DFT results

cubic TaN by vdW-DF2 → cell volume V (Z = 4) 91.84 Å³
YSeF (space group Pmmn) by HSE06+D3 → conventional cell volume 138.1 Å³, number of formula units Z 2
GeAsTe (space group R3m, rhombohedral) by r²SCAN → conventional cell volume (hexagonal axes) 467.8 Å³, number of atoms in the cell 18
CsCl-type AuZn by r²SCAN → unit cell volume (Z = 1) 31.22 Å³, volume per atom 15.61 Å³
LuInO₃ (space group P6₃/mmc, hexagonal) by PBE+D3 → volume of the unit cell 142.0 Å³, number of atoms in the cell 10, volume per atom 14.20 Å³
Na₂BiNbO₆ (space group R3, rhombohedral) by SevenNet-l3i5+D3(BJ) (machine-learned potential) → volume of the conventional unit cell (hexagonal axes) 380.5 Å³, number of formula units Z 3, volume per atom 12.68 Å³
SrSiSb₂ (space group P3m1, trigonal) by MACE-MPA-0 (machine-learned potential) (remark: doubtful: it relaxed to a cell whose proportions differ from the given one's by over 8%) → volume of the unit cell 150.2 Å³, number of formula units Z 1
GeAsTe₃ (space group P2₁/m, monoclinic) by HSE06+D3 → volume of the unit cell (Z = 2) 264.8 Å³
ZrTa₅C₂ (space group P6̄m2, hexagonal) by r²SCAN → unit cell volume (Z = 1) 124.9 Å³
Nd₂Co₂Al (space group Immm, orthorhombic) by r²SCAN → unit cell volume (Z = 2) 205.4 Å³
NaGaSe₂ (space group I4̄2d, tetragonal) by SOGGA → cell volume 409.2 Å³, number of formula units Z 4, volume per atom 25.58 Å³
CdBe₃Se₄ (space group Pna2₁, orthorhombic) by r2SCAN+rVV10 → unit cell volume 618.6 Å³, number of atoms in the cell 32